RhCo2Sn (space group P4/mmm) | optB88-vdW | unit cell volume (Z = 1): 55.93 Å³ | volume per atom: 13.98 Å³
Ga₂AlIn₃As₃Sb₃ (space group P31m) | PET-OMat-S (machine-learned potential) | unit-cell volume (12 atoms): 360.6 Å³
LaCu2P2 (space group I4/mmm) | HSEsol | unit cell volume: 164.6 Å³ | number of atoms in the cell: 10
24R-silicon carbide | r²SCAN+rVV10 | conventional cell volume (hexagonal axes, Z = 24): 493.9 Å³
In4NAs3 (space group Amm2) | HSEsol | unit cell volume (16 atoms): 384.5 Å³
InScRb₂IBr₅ (space group P1) | r²SCAN | unit cell volume: 379.9 Å³ | number of formula units Z: 1 | volume per atom: 37.99 Å³
K2HgGeSe4 (space group I-42m) | r²SCAN | unit cell volume: 448.9 Å³ | number of formula units Z: 2
Ni₃Hf₂ (space group I4/mmm) | r²SCAN+rVV10 | unit-cell volume (Z = 2): 145.1 Å³